Calculated properties

1. indium(I) selenide (In2Se) (#12), Cd on the In site (next to 4 In and 2 Se), 1 in 16: DFT-HSE06 substitutional energy 0.00 eV
2. Pa6UN12 (R-3): DFT-r2SCAN calculated lowest direct energy gap with spin–orbit effects 1.57 eV
3. Se8Ta2WZr (#156): rVV10 lowest ω_opt(Γ) (< 0 if imaginary) 10.89 cm⁻¹
4. carbon diselenide (CSe2) (#205), at 3 GPa: vdW-DF2 atomic volume 26.6 Å3/atom
5. PSbSn (#8): r²SCAN+rVV10 atomic volume 26.8 Å3/atom
6. As2BaP (#12), n-type carriers: r²SCAN+SOC (remark: The undoped crystal's own electrons and holes change the coefficient by 10 μV/K or more up to 10¹⁸ per cm³ at 600 K and up to 10¹⁹ at 900 K, and the second set's often at heavier doping and lower temperature too. Those values hang on the gap, and on giving electrons and holes the same relaxation time. r2SCAN usually makes a gap too narrow. HSE06 gives these bands a gap of 0.91 eV) peak thermoelectric power factor per relaxation time at 300 K 6.8 ×10¹⁰ W/(m K² s), peak thermoelectric power factor per relaxation time at 600 K 21 ×10¹⁰ W/(m K² s), peak thermoelectric power factor per relaxation time at 900 K 41 ×10¹⁰ W/(m K² s)
7. Ag2CrO6P (#12), (20-1)-oriented surface, terminated by 2 Ag over O, from the bulk band edges: DFT-HSE06 VBM depth below vacuum 7.46 eV
8. Hg2La5 (#15): DFT-r2SCAN shear modulus of elasticity 12 GPa, modulus of elasticity 33 GPa
9. Ca5Bi3F (I4/mcm), interstitial Bi: DFT-HSE06 (remark: further charges may be stable) trap level E_t − E_v (0/-) 0.00 eV, trap depth E_c − E_t (0/-) 0.42 eV
10. sodium titanium disulfide (NaTiS2) (#164): DFT-HSE06 enthalpy of formation -1.47 eV per atom
11. CoCu5Ni6 (#71): DFT-r2SCAN atomic volume 10.9 Å3/atom
12. orthorhombic LaInO3(110) covered by orthorhombic Ag3Sn(100): r²SCAN+rVV10 (remark: this method failed a lab check: work of separation) interface separation energy 0.838 J/m2
13. GeMg2Rh (#194): DFT-r2SCAN nearest-neighbour Rh–Ge distance 2.46 angstrom, nearest-neighbour Mg–Rh distance 2.86 angstrom
14. NaPrO2 (I41/amd), (001) surface, 5.4 Å film: r²SCAN+SOC largest atomic spin magnetic moment 1.852 Bohr magnetons, magnitude of the largest atomic orbital magnetic moment 0.239 Bohr magnetons
15. Fe2P-type dimanganese phosphide, double counting: fixed, kelvin: 600: r²SCAN+DMFT at 600 K with a fixed double counting minimum of the magnetic-ion character at the VBM and at the CBM (DMFT, 0 if gapless or if the gap is set by a wide band) 0.00 %
16. CrMnPtGa (F-43m): DFT-r2SCAN unscreened free-carrier plasma energy ħω_p 5.02 eV, ħω of the lowest plasmon 15.03 eV, solar absorptance of an opaque sample 51 %, visible light transmittance of a 10 nm film 30 %, mean interband ε″ (800–2500 nm) 11
17. F8OSb2 (#12): DFT-HSE06 calculated band-gap energy 4.30 eV
18. AuGaSn (#129): DFT-HSE06 calculated band-gap energy 0.00 eV
19. inverse trirutile Cr2O6W (#136), at 600 K: r²SCAN+U cubic-to-harmonic force ratio in percent at classical thermal displacements 20, percentage share of four-phonon interactions in the scattering of heat-conducting phonons 6, coherences' conductivity κ_C as a percentage of total lattice thermal conductivity 5
20. CdSe4Zn3 (#115), Se-on-Cd antisite defect: DD-RSH-CAM trap level E_t − E_v (2+/+) 0.24 eV, trap depth E_c − E_t (2+/+) 2.46 eV, trap level E_t − E_v (+/0) 0.73 eV, trap depth E_c − E_t (+/0) 1.96 eV, trap level E_t − E_v (0/-) 2.02 eV, trap depth E_c − E_t (0/-) 0.68 eV
21. AlIrLiTa (#216), at 4 GPa: vdW-DF3-opt1 atomic volume 14.1 Å3/atom
22. K4O5Pa (#2): DFT-HSE06 calculated band-gap energy 1.04 eV
23. O4TiV (#12), at 300 K: r²SCAN+U κ_ph 9.1 W m-1 K-1, k_L (no isotope scattering) 9.2 W m-1 K-1, lattice thermal conductivity at a grain size of 100 nm 5.8 W m-1 K-1, phonon thermal diffusivity 3.6 mm²/s, C_V per unit volume 2.57 MJ/(m³ K), anharmonic phonon linewidth as a percentage of phonon frequency (weighted by heat capacity) 2.1
24. Ba2MoO6V (#225): DFT-r2SCAN enthalpy of formation -2.84 eV per atom